## Ti6ZnSi (P-6m2)
DFT (PBEsol) results
E_form: -0.34 eV per atom

## Fe3BO6 (Pnma)
r2SCAN+U results
Fe a-axis RMS displacement at 298 K: 0.063 angstrom
rms displacement of Fe along the b axis at 298 K: 0.063 angstrom
r.m.s. amplitude of thermal vibration of Fe along the c-axis at T = 298 K: 0.066 angstrom
B a-axis RMS displacement at 298 K: 0.067 angstrom
rms displacement of B along the b axis at 298 K: 0.066 angstrom
r.m.s. amplitude of thermal vibration of B along the c-axis at T = 298 K: 0.058 angstrom

## NiB(010) (Cmcm)/AlGa₃N₄(010) (Cm) [wurtzite (11-20)] interface
r2SCAN+rVV10 results
remark: this method failed a lab check: work of separation
W_sep: 1.60 J m-2

## SrMgGe (No. 62), neutral Mg vacancy (VMg), Mg-rich
r2SCAN meta-GGA results
energy of formation with atoms fixed at their unrelaxed positions: 1.83 eV
total magnetic moment change ΔM: 0.0 μ_B

## Fe2Pt (Fd-3m)
r2SCAN meta-GGA results
average partial charge on iron by Bader partitioning: 0.37 e
average partial charge on platinum by Bader partitioning: -0.74 e

## GaO (gallium(II) oxide) (No. 41), (100) surface plane
r2SCAN meta-GGA results
surface energy σ: 1.09 J m-2

## NaAg(NO₂)₂ (sodium silver nitrite) (No. 43)
r2SCAN with spin–orbit coupling results
r2SCAN Eg w/ SOC: 2.36 eV

## Li₄Mn₃Cr(PO₄)₄ (No. 6)
HSE06 hybrid DFT results
computed band gap: 3.73 eV

## alpha-rubidium azide, p-type conduction
r2SCAN with spin–orbit coupling results
highest power factor normalised by the relaxation time at 300 K: 10 ×10¹⁰ W/(m K² s)
highest power factor normalised by the relaxation time at 600 K: 19 ×10¹⁰ W/(m K² s)
highest power factor normalised by the relaxation time at 900 K: 21 ×10¹⁰ W/(m K² s)

## Mg₂CuIn₂ (No. 72)
r2SCAN meta-GGA results
size of the Cu NMR quadrupolar coupling CQ: 12.5 MHz
highest NQR transition frequency for Cu: 7.02 MHz
main component Vzz of the EFG tensor at In: -9.81 ×10²¹ V/m²
indium electric field gradient (EFG) asymmetry parameter: 0.92
size of the In NMR quadrupolar coupling CQ: 183 MHz
highest NQR transition frequency for In: 28.3 MHz

## VWIrPt (Pmmm)
r2SCAN meta-GGA results
atomic volume: 14.4 Å³/atom

## Ga₃Al₅PAs₇ (No. 6), neutral interstitial Ga (Gaᵢ), 32-atom cell
r2SCAN meta-GGA results
displacement d_max of the most displaced host atom: 0.224 angstrom

## Cd₂Hg₂STe₃ (No. 160), (112̄0) surface plane, 6.7 Å film
PET-MAD-S 1.6 (machine-learned potential) results
surface energy σ: 0.24 J m-2

## amorphous Si57Sr24Al19 oxide
r2SCAN+rVV10 results
remark: a learned potential made the glass
electronic contribution to the dielectric constant: 2.45
static dielectric constant: 6.82

## HfNi12Ga3 (P4/mmm)
r2SCAN meta-GGA results
ρ_calc: 9.89 g/cc
signed distance to the hull of all other phases (positive above): 4 meV atom⁻¹
cohesive energy: 4.75 eV per atom
density of states at the Fermi level: 0.56 per eV per atom

## Ca₄Se₃S (No. 123)
r2SCAN+rVV10 results
energy separation between the two highest valence bands: 0.00 eV

## K(UO₂)₂(C₂O₄)₂(OH)·2H₂O (No. 11)
r2SCAN+U results
energy above hull (E_hull): 65 meV atom⁻¹
ρ_calc: 3.71 g/cc

## Li₂NpSnBr₈ (No. 2)
r2SCAN+rVV10 results
magnetic moment per atom: 0.25 Bohr magnetons per atom

## Hf₂ZrS₆ (No. 12)
r2SCAN+rVV10 results
me* along b: 0.37 m_0
electron mass 27° off the ab-plane normal: 0.51 m_0
effective electron mass at 5° to the [101̄] direction: 0.88 m_0

## Sr₂Lu₂AgAuS₆ (No. 38)
DFT (PBEsol) results
E_form: -1.60 eV per atom

## Ti₄MoGeSi₂ (No. 44), -2.4% biaxial strain in the (001) plane
r2SCAN+SOC results
electronic density of states near the Fermi level (within about 0.2 eV): 0.597 states/eV per atom

## RbTlZn2As2 (P-3m1)
HSE12 results
computed smallest valence-to-conduction band gap at the same k-point: 1.355 eV

## Ba₈Bi₄H₂O (No. 139)
r2SCAN+rVV10 shifted to the HSE06 gap results
ordinary refractive index at 589 nm: 3.60
c-axis refractive index at 589 nm: 4.06

## Cs₂HgF₆ (No. 225)
MS0 results
E_form: -1.78 eV per atom